First-principles data

According to VASP (PBEsol with hybrid band edges), GaAs with 50% GaSb, doped with 10^19.5 cm⁻³ Zn, grown at 550 °C with anion share 0.3 has a log10 of the free hole concentration p in cm⁻³ of 19.50, a log₁₀ of the charge carried by compensating defects in e per cm³ of 15.09, a decimal logarithm of the solubility in atoms per cubic centimetre of 19.58 and a supersaturation Δμ of -0.0294 eV.

At the HSE (33% exact exchange) defect energies in mass action level, 800 °C-grown GaAs + 43% AlAs alloy (anion share 0.5, Mg dopant at 10^18.2 atoms/cm³) shows a log10 of the free hole concentration p in cm⁻³ of 18.03 and a supersaturation Δμ of -0.0885 eV.

At the DFT code (r2SCAN) level, sodium-doped SnS with a dopant concentration of 10^19.7 cm⁻³, annealed at 350 °C after growth at 500 °C, an anion share of 1 and a hydrogen partial pressure of 10^−4 bar (remark: hydrogen from H2 or its compound with the anion, whichever gives it the lower chemical potential) shows a log10 of the free hole concentration p in cm⁻³ of 20.10, a log₁₀ of the charge carried by compensating defects in e per cm³ of 13.71, a decimal logarithm of the solubility in atoms per cubic centimetre of 20.48 and a supersaturation Δμ of -0.234 eV.

At the DFT code (r2SCAN) level, CuInS2 with Na impurities at 10^19.3 cm⁻³, obtained under growth conditions of T = 925 °C, anion share 1 and Cu share 1 shows a log10 of the free hole concentration p in cm⁻³ of 21.01, a log₁₀ of the charge carried by compensating defects in e per cm³ of 17.8 and a supersaturation Δμ of 0.0375 eV.

At the VASP (PBEsol with hybrid band edges) level, GaAs, doped with 10^18.82 cm⁻³ Zn, grown at 700 °C with anion share 0.4 shows a log10 of the free hole concentration p in cm⁻³ of 18.82, a log₁₀ of the charge carried by compensating defects in e per cm³ of 14.49, a decimal logarithm of the solubility in atoms per cubic centimetre of 19.54 and a supersaturation Δμ of -0.283 eV.

According to our DFT code (r2SCAN), the 4H polytype of SiC containing 10^20.68 Al dopant atoms/cm³ after growth at 1475 °C in a 10^0 bar hydrogen ambient with anion share 1 (remark: hydrogen from H2 or its compound with the anion, whichever gives it the lower chemical potential) has a log10 of the free hole concentration p in cm⁻³ of 20.68, a log₁₀ of the charge carried by compensating defects in e per cm³ of 17.45, a decimal logarithm of the solubility in atoms per cubic centimetre of 19.89 and a supersaturation Δμ of 0.617 eV.

At the DFT code (r2SCAN) level, WS2:Nb (N_Nb = 10^20.7 cm⁻³, T_growth = 1100 °C, anion share = 0.5) shows a log10 of the free hole concentration p in cm⁻³ of 20.70, a thermal ionisation energy of the acceptor of 0.110 eV and a supersaturation Δμ of 0.00297 eV.

According to our DFT code (r2SCAN), (Ta, O) co-doped MoSe2–40% MoS2 (10^20.7 cm⁻³ Ta, 10^16.3 cm⁻³ O) annealed at 675 °C after growth at 1100 °C in 10^−4 bar of hydrogen at anion share 0 (remark: hydrogen from H2 or its compound with the anion, whichever gives it the lower chemical potential) has a log10 of the free hole concentration p in cm⁻³ of 20.70, a decimal logarithm of the solubility in atoms per cubic centimetre of 20.95 and a supersaturation Δμ of -0.180 eV.

At the DFT code (r2SCAN) level, 10^19.5 cm⁻³ Ga-doped Si–8 at.% Ge grown at a temperature of 800 °C shows a log10 of the free hole concentration p in cm⁻³ of 19.50, a thermal ionisation energy of the acceptor of 0.0373 eV and a supersaturation Δμ of -0.216 eV.

According to HSE06 defect energies in mass action, WSe2:Ta (N_Ta = 10^19.4 cm⁻³, T_growth = 1100 °C, anion share = 0.6) has a log10 of the free hole concentration p in cm⁻³ of 18.45 and a supersaturation Δμ of -1.00 eV.

According to VASP (PBEsol with hybrid band edges), SnO:In (N_In = 10^19.7 cm⁻³, T_growth = 250 °C, anion share = 1) has a log10 of the free hole concentration p in cm⁻³ of 19.39 and a log₁₀ of the charge carried by compensating defects in e per cm³ of 12.9.

According to VASP (PBEsol), BAs with 15% BP, doped with 10^18.83 cm⁻³ Be, grown at 900 °C with anion share 0 and 10^−1 bar of hydrogen, annealed at 600 °C has a log10 of the free hole concentration p in cm⁻³ of 18.83 and a supersaturation Δμ of -0.395 eV.

At the HSE (33% exact exchange) defect energies in mass action level, zinc-doped GaSb with a dopant concentration of 10^19.95 cm⁻³, annealed at 500 °C after growth at 700 °C, an anion share of 0.75 and a hydrogen partial pressure of 10^−3 bar shows a log10 of the free hole concentration p in cm⁻³ of 19.95, a decimal logarithm of the solubility in atoms per cubic centimetre of 20.56 and a supersaturation Δμ of -0.371 eV.

At the VASP (PBEsol) level, magnesium-doped GaAs with a dopant concentration of 10^17.3 cm⁻³, annealed at 600 °C after growth at 1000 °C, an anion share of 0 and a hydrogen partial pressure of 10^−4 bar shows a log10 of the free hole concentration p in cm⁻³ of 18.12, a log₁₀ of the charge carried by compensating defects in e per cm³ of 13.99 and a supersaturation Δμ of -0.780 eV.

According to our DFT code (r2SCAN), ZnSe, doped with 10^17.33 cm⁻³ Li, grown at 1000 °C with anion share 1 has a log10 of the free hole concentration p in cm⁻³ of 18.12, a log₁₀ of the charge carried by compensating defects in e per cm³ of 15.32 and a supersaturation Δμ of -1.22 eV.

According to HSE (25% exact exchange, 33% in cubic BN) defect energies in mass action, BAs, doped with 10^19.7 cm⁻³ Be, grown at 850 °C with anion share 0.6 has a log10 of the free hole concentration p in cm⁻³ of 19.70, a log₁₀ of the charge carried by compensating defects in e per cm³ of 12.59 and a supersaturation Δμ of 0.379 eV.